Calculated properties

r2SCAN gives Rb2HfCl6 (space group P-3m1) a unit cell volume (9 atoms) of 259.9 Å³.
LDA predicts that cubic NbSrO3 has a unit cell volume (Z = 1) of 64.94 Å³.
LDA gives VNa3B6O13 (space group P212121) a unit cell volume of 924.6 Å³, a number of formula units Z of 4 and a volume per atom of 10.05 Å³.
HSE06 predicts that SnNi6Sr2 (space group C2/m) has a unit cell volume of 301.5 Å³, a number of atoms in the cell of 18 and a volume per atom of 16.75 Å³.
MS0 predicts that Ag2AuS2 (space group I4/mmm) has a unit cell volume of 211.2 Å³, a number of formula units Z of 2 and a volume per atom of 21.12 Å³.
PBEsol predicts that In6Hf3Zr6N13 (space group P2/m) has a unit cell volume (56 atoms) of 832.7 Å³.
PBEsol predicts that CuRhTi (space group Cmcm) has a unit cell volume of 161.5 Å³ and a number of atoms in the cell of 12.
PBEsol gives Ga3Al2BAs6 (space group Cm) a unit cell volume of 507.8 Å³ and a number of formula units Z of 2.
r2SCAN predicts that Zn2Os2B (space group Cmcm) has a unit cell volume of 758.4 Å³, a number of atoms in the cell of 60 and a volume per atom of 12.64 Å³.
OFR2 predicts that Al8CoNb2 (space group P4/mmm) has a unit cell volume (Z = 1) of 167.3 Å³ and a volume per atom of 15.21 Å³.
SevenNet-0 (machine-learned potential) predicts that In2Tl2Al3As7 (space group R3m) has a unit cell volume (hexagonal axes, 42 atoms) of 1162 Å³.
r2SCAN predicts that Hf3Sc2N4 (space group P-3m1) has a unit cell volume (9 atoms) of 114.9 Å³.